Calculated properties

At the r2SCAN+U level, triclinic VCrNiO7 (#1) shows a unit-cell volume (10 atoms) of 126.5 Å³.
At the r2SCAN meta-GGA level, triclinic GdGe39AsTe7Se32 (#1) shows a unit cell volume of 2036 Å³ and a number of formula units Z of 1.
At the r2SCANh level, monoclinic AlCuPN3 (#4) shows a volume of the unit cell of 120.5 Å³ and a number of formula units Z of 2.
At the r2SCAN+rVV10 level, triclinic AlMnSb2O6 (#1) shows a unit cell volume (10 atoms) of 143.5 Å³ and a volume per atom of 14.35 Å³.
According to r2SCAN meta-GGA, hexagonal Ir3Ta10Si3N2 (#189) has a volume of the conventional unit cell (Z = 1) of 266.6 Å³.
According to PET-MAD-S 1.6 (machine-learned potential), trigonal Al3Ru2 (#164) has a unit-cell volume (Z = 1) of 76.36 Å³.
At the PET-OMat-S (machine-learned potential) level, tetragonal PdS (#131) shows a cell volume V of 77.29 Å³ and a number of atoms in the cell of 4.
According to r2SCAN meta-GGA, monoclinic SnRhCl5 (#4) has a volume of the unit cell of 418.5 Å³ and a number of formula units Z of 2.
At the r2SCAN meta-GGA level, trigonal Zn5CdS5Se (#156) shows a cell volume (12 atoms) of 252.1 Å³ and a volume per atom of 21.01 Å³.
According to r2SCAN meta-GGA, monoclinic Sn2Cu2Ca (#12) has a conventional cell volume (10 atoms) of 211.3 Å³.
According to r2SCAN meta-GGA, orthorhombic Mo2O3 (#60) has a volume of the unit cell of 207.2 Å³ and a number of formula units Z of 4.
At the GGA-PBEsol level, VTi3Si2Ge2 (Pm) shows a cell volume of 117.1 Å³ and a number of formula units Z of 1.